* trigonal NaMnCrF6 (sodium manganese chromium fluoride) (P321): r2SCAN+U vibrational free energy at 50 K 52 meV/atom, vibrational free energy at 100 K 50 meV/atom, vibrational free energy at 200 K 38 meV/atom, vibrational free energy at 298 K 18 meV/atom, vibrational free energy at 600 K -83 meV/atom, vibrational free energy at 1000 K -274 meV/atom